Formula	Symmetry	Method	Result
KLaTe₂	R-3m, No. 166	r2SCAN	unit cell volume (hexagonal axes) 471.5 Å³; number of atoms in the cell 12
CaZr₅C₃	P3m1, No. 156	r2SCAN	unit cell volume (Z = 1) 164.8 Å³
MgZnSn₂P₃Sb	P1, No. 1	HSE06	unit cell volume 207.0 Å³; number of formula units Z 1
Ru2NiSi6	I4/mmm	PBEsol	unit cell volume 255.0 Å³; number of formula units Z 2
SnSiGe2	R3m	PBE	unit cell volume (hexagonal axes) 310.0 Å³; number of formula units Z 3
LiNi₃O₄	Pm-3m, No. 221	r2SCAN+U	unit cell volume 68.96 Å³; number of formula units Z 1
MoNi3	Pm-3n	PET-OMAD-S (machine-learned potential)	unit cell volume 93.40 Å³; number of formula units Z 2; volume per atom 11.67 Å³
SrCd₃F₈	Pm-3m, No. 221	PET-OMat-S (machine-learned potential)	unit cell volume (Z = 1) 174.1 Å³
RbSrCl3	Pnma	r2SCAN+rVV10	unit cell volume (20 atoms) 652.4 Å³
MoP₂ (molybdenum diphosphide)	Cmc2₁, No. 36	PBEsol	unit cell volume 172.1 Å³; number of atoms in the cell 12
Ta3SbO10	Pm	PBEsol	unit cell volume (Z = 1) 232.3 Å³
W₂S₃O₃	C2/m, No. 12	PBEsol	unit cell volume (Z = 2) 328.7 Å³; volume per atom 20.54 Å³
TiGeSi	Imm2, No. 44	PBE	unit cell volume (Z = 2) 91.65 Å³
PtTiSF₆	I-42d, No. 122	r2SCAN+U+rVV10	unit cell volume (Z = 16) 2091 Å³
NaLiHfTeO₆	R3, No. 146	HSE06	unit cell volume (hexagonal axes, 30 atoms) 377.0 Å³; volume per atom 12.57 Å³
Pt₂Si (diplatinum silicide)	I4/mmm, No. 139	HSE06	unit cell volume (Z = 2) 91.80 Å³; volume per atom 15.30 Å³